formula	space group	theory	energy offset between the first and second valence bands [eV]
Ag1 Sb1 Sr1	P6_3/mmc	r²SCAN+rVV10	0.00
C8H8ClN3O5Ru	P-1	r²SCAN+rVV10	0.16
O9 Sc4 Sr3	R3	r2SCAN	0.03
O8 Pt3 Te1	P6_3mc	r2SCAN	1.09
Bi2 Br1 In1 O4	P4/mmm	r2SCAN	0.72
Ce1 Cl6 Tl2	P2_1/c	r²SCAN+rVV10	0.00
tetragonal spinel LiZnNbO4	P4322	r2SCAN	0.13
C1 Ca4 O9 Tl2	Imm2	r2SCAN	0.12
Au1 Br2	P-1	r²SCAN+rVV10	0.08
Br6 La1 Mg1 Rb1	P-31c	r²SCAN+rVV10	0.00
C1 N2 Nd2 S2	C2/m	r2SCAN	0.11
Ba4 S1 Te3	P2/c	r²SCAN+rVV10	0.00
C4H2N3S2	P-1	r²SCAN+rVV10	0.04
C11H20PPd	P-1	r²SCAN+rVV10	0.36
Ag2 S3 Si1	C2/c	r2SCAN	0.60
Fe1 Ge1 Li1 Ta1	F-43m	r2SCAN	0.00
F1 H2 O2 Sm1	P2_1/m	r2SCAN	0.13
Br5 K1 Sn2	I4/mcm	r²SCAN+rVV10	0.01
C15H20Cl2SiZr	P-1	r²SCAN+rVV10	0.00
Cl6 Ge1 Na1 Y1	P-31c	r²SCAN+rVV10	0.00
C18H14N2	Pc	r²SCAN+rVV10	0.02
Li2Ti2CoRhSi2	P-4m2	r2SCAN	0.09
C10H24N2O4	C2/m	r²SCAN+rVV10	0.04
Mo3 S4 Se2	P3m1	r²SCAN+rVV10	0.14